With DFT-PBEsol, we obtain for the (211) surface of ReBe3 (Pm-3m) a work function φ of 4.90 eV. With DFT-r2SCAN, we obtain for the L12 Fe3Ga (221) surface a work function φ of 4.35 eV. As measured, Cr5B3 (I4/mcm) has a work function of 2.74 eV (298 K). With DFT-r2SCAN, we obtain for the Cr5B3 (102) surface (I4/mcm, no. 140) (spin polarization neglected) a work function φ of 4.66 eV. With DFT-r2SCAN, we obtain for the (011) surface of YFe6Ga6 (Immm) (ending in 2 Fe over 2 Ga) a work function φ of 3.98 eV. Calculations on the NiPS (110) surface (P2_13, no. 198) (outermost layer S, subsurface Ni2PS) with DFT-r2SCAN yield a work function φ of 5.22 eV. Calculations on the CoRu7 (0001) surface (P-6m2, no. 187) (outermost layer 4 Ru, subsurface CoRu3) with DFT-r2SCAN yield a work function φ of 5.00 eV. With DFT-r2SCAN, we obtain for the Ti5Si2P2 (001) surface (Cmce, no. 64) (outermost layer 2 Ti, subsurface Si) a work function φ of 3.40 eV. With DFT-r2SCAN, we obtain for the fluorite-type copper dialuminide (100) surface (outermost layer 2 Al, subsurface Cu) a work function φ of 4.24 eV.